1. RaGeTeO<sub>6</sub> (P312, no. 149): r²SCAN crystallographic density D<sub>x</sub> 6.32 g/cm3, signed distance to the hull of all other phases (positive above) -54 meV atom⁻¹, E<sub>coh</sub> 4.67 eV/atom
2. CaRhH3 (Pm-3m): GGA-PBEsol crystallographic density D<sub>x</sub> 5.13 g/cm3, total density of states (TDOS) at E<sub>F</sub> 0.17 per eV per atom
3. half-Heusler HfRhSb (F-43m): r²SCAN crystallographic density D<sub>x</sub> 10.89 g/cm3, E<sub>coh</sub> 5.84 eV/atom
4. RbNaCdO<sub>2</sub> (rubidium sodium cadmium oxide) (C2/c, no. 15): r²SCAN crystallographic density D<sub>x</sub> 4.68 g/cm3, signed distance to the hull of all other phases (positive above) -19 meV atom⁻¹, E<sub>coh</sub> 3.03 eV/atom
5. matlockite-type NdOCl: GGA-PBE crystallographic density D<sub>x</sub> 5.71 g/cm3, signed distance to the hull of all other phases (positive above) -149 meV atom⁻¹
6. CaZrO<sub>3</sub> (calcium zirconium oxide) (R-3, no. 148): r²SCAN crystallographic density D<sub>x</sub> 4.36 g/cm3, E<sub>coh</sub> 6.84 eV/atom [experiment: CaZrO3 (perovskite type, Pnma): density 4.621 g/cm³ (X-ray cell volume)]
7. ScW<sub>3</sub>ReB<sub>5</sub> (scandium tungsten rhenium boride) (Cmcm, no. 63): r²SCAN crystallographic density D<sub>x</sub> 13.21 g/cm3, E<sub>coh</sub> 7.16 eV/atom, total density of states (TDOS) at E<sub>F</sub> 0.28 per eV per atom
8. SrAgP (strontium silver phosphide) (P6<sub>3</sub>/mmc, no. 194): r²SCAN crystallographic density D<sub>x</sub> 5.37 g/cm3, signed distance to the hull of all other phases (positive above) -56 meV atom⁻¹, E<sub>coh</sub> 3.57 eV/atom
9. CoRhAl2 (Fm-3m): GGA-PBEsol crystallographic density D<sub>x</sub> 7.30 g/cm3, total density of states (TDOS) at E<sub>F</sub> 0.31 per eV per atom
10. L12 Co<sub>3</sub>Ta: r²SCAN crystallographic density D<sub>x</sub> 12.54 g/cm3, total density of states (TDOS) at E<sub>F</sub> 0.67 per eV per atom [experiment: density 12.25 g/cm³ (α, Cu3Au type, X-ray density, metastable phase, X-ray diffraction)]
11. LiHoS<sub>2</sub> (lithium holmium sulfide) (R-3m, no. 166): GGA-PBE crystallographic density D<sub>x</sub> 4.84 g/cm3, signed distance to the hull of all other phases (positive above) -46 meV atom⁻¹
12. Li<sub>3</sub>TeO<sub>4</sub>H (P2<sub>1</sub>/m, no. 11): r2SCAN+rVV10 crystallographic density D<sub>x</sub> 3.48 g/cm3, signed distance to the hull of all other phases (positive above) -5 meV atom⁻¹, E<sub>coh</sub> 4.11 eV/atom
13. Ga<sub>2</sub>CdO<sub>4</sub> spinel: r2SCAN+rVV10 crystallographic density D<sub>x</sub> 6.62 g/cm3, signed distance to the hull of all other phases (positive above) -9 meV atom⁻¹, E<sub>coh</sub> 4.60 eV/atom [experiment: density 6.62 g/cm³ (spinel, X-ray density)]
14. Ti<sub>3</sub>Pt<sub>4</sub>Sb<sub>4</sub> (titanium platinum antimonide) (I-42m, no. 121): r²SCAN crystallographic density D<sub>x</sub> 9.98 g/cm3, signed distance to the hull of all other phases (positive above) -138 meV atom⁻¹, E<sub>coh</sub> 5.14 eV/atom
15. RbAgF<sub>3</sub> (rubidium silver fluoride) (I4/mcm, no. 140): r²SCAN crystallographic density D<sub>x</sub> 5.03 g/cm3, E<sub>coh</sub> 3.32 eV/atom, total density of states (TDOS) at E<sub>F</sub> 0.223 per eV per atom
16. K<sub>3</sub>TiS<sub>4</sub> (potassium titanium sulfide) (P3, no. 143): r2SCAN+rVV10 crystallographic density D<sub>x</sub> 2.14 g/cm3, E<sub>coh</sub> 3.90 eV/atom
17. intermetallic Sr<sub>4</sub>Ir<sub>5</sub>Sn<sub>3</sub> (Amm2, no. 38), no spin: r²SCAN crystallographic density D<sub>x</sub> 10.43 g/cm3, E<sub>coh</sub> 4.78 eV/atom, total density of states (TDOS) at E<sub>F</sub> 0.57 per eV per atom
18. K<sub>2</sub>PtI<sub>6</sub> (potassium platinum iodide) (P2<sub>1</sub>/c, no. 14): r2SCAN+rVV10 crystallographic density D<sub>x</sub> 5.15 g/cm3, signed distance to the hull of all other phases (positive above) -32 meV atom⁻¹, E<sub>coh</sub> 2.73 eV/atom [experiment: K2PtI6 (cubic, Fm-3m): density 5.18 g/cm³ (printed as specific gravity)]
19. CsBaNb<sub>2</sub>S<sub>6</sub> (cesium barium niobium sulfide) (P-3m1, no. 164): r²SCAN crystallographic density D<sub>x</sub> 4.21 g/cm3, E<sub>coh</sub> 4.86 eV/atom
20. ReAlSi (rhenium aluminum silicide) (C2/m, no. 12): r²SCAN crystallographic density D<sub>x</sub> 9.94 g/cm3, signed distance to the hull of all other phases (positive above) 57 meV atom⁻¹, E<sub>coh</sub> 5.68 eV/atom, total density of states (TDOS) at E<sub>F</sub> 0.01 per eV per atom
21. Ir<sub>2</sub>Pt<sub>2</sub>B (iridium platinum boride) (P6<sub>3</sub>/mmc, no. 194): r²SCAN crystallographic density D<sub>x</sub> 19.71 g/cm3, signed distance to the hull of all other phases (positive above) 59 meV atom⁻¹, E<sub>coh</sub> 6.44 eV/atom, total density of states (TDOS) at E<sub>F</sub> 0.94 per eV per atom
22. NH<sub>4</sub>PCl<sub>4</sub> (P-1, no. 2): r2SCAN+D4 crystallographic density D<sub>x</sub> 1.72 g/cm3, signed distance to the hull of all other phases (positive above) 35 meV atom⁻¹
23. ZnPd<sub>2</sub>O<sub>4</sub> (zinc palladium oxide) (I4<sub>1</sub>/amd, no. 141): r²SCAN crystallographic density D<sub>x</sub> 6.94 g/cm3, signed distance to the hull of all other phases (positive above) 145 meV atom⁻¹, E<sub>coh</sub> 3.73 eV/atom
24. HgHf<sub>3</sub>Te<sub>2</sub> (mercury hafnium telluride) (P4/mmm, no. 123): r2SCAN+rVV10 crystallographic density D<sub>x</sub> 10.62 g/cm3, E<sub>coh</sub> 4.87 eV/atom, total density of states (TDOS) at E<sub>F</sub> 0.304 per eV per atom
25. ReNF<sub>3</sub> (I-4, no. 82): r2SCAN+rVV10 crystallographic density D<sub>x</sub> 6.05 g/cm3, E<sub>coh</sub> 4.83 eV/atom
26. HfTi<sub>2</sub>Ir<sub>2</sub>B<sub>2</sub> (hafnium titanium iridium boride) (Cmmm, no. 65): r²SCAN crystallographic density D<sub>x</sub> 12.55 g/cm3, E<sub>coh</sub> 7.06 eV/atom, total density of states (TDOS) at E<sub>F</sub> 0.42 per eV per atom
27. rhombohedral perovskite CsGeCl<sub>3</sub>: r2SCAN+rVV10 crystallographic density D<sub>x</sub> 3.37 g/cm3, E<sub>coh</sub> 3.35 eV/atom [experiment: CsGeCl3 (hexagonal): density 3.15 g/cm³ (298 K)]
28. ZrNF (R-3m): r2SCAN+D4 crystallographic density D<sub>x</sub> 5.87 g/cm3, signed distance to the hull of all other phases (positive above) 36 meV atom⁻¹
29. NaMgH3 (Pnma): r²SCAN crystallographic density D<sub>x</sub> 1.52 g/cm3, signed distance to the hull of all other phases (positive above) -23 meV atom⁻¹, E<sub>coh</sub> 2.26 eV/atom
30. KAg3Cl4 (Pm-3m): GGA-PBEsol crystallographic density D<sub>x</sub> 4.734 g/cm3, mean nearest-neighbour distance 2.807 Å, a-axis lattice constant 5.614 Å, mean Ag–neighbor distance (6 nearest neighbors) 2.807 Å, mean K–neighbor distance (6 nearest neighbors) 2.807 Å
31. ScTiAl<sub>3</sub>C<sub>4</sub> (scandium titanium aluminum carbide) (P6<sub>3</sub>mc, no. 186): r²SCAN crystallographic density D<sub>x</sub> 3.63 g/cm3, signed distance to the hull of all other phases (positive above) 84 meV atom⁻¹, E<sub>coh</sub> 6.07 eV/atom, total density of states (TDOS) at E<sub>F</sub> 0.11 per eV per atom
32. CaAlSi (calcium aluminum silicide) (Cmcm, no. 63): r²SCAN crystallographic density D<sub>x</sub> 2.53 g/cm3, E<sub>coh</sub> 3.81 eV/atom, total density of states (TDOS) at E<sub>F</sub> 0.444 per eV per atom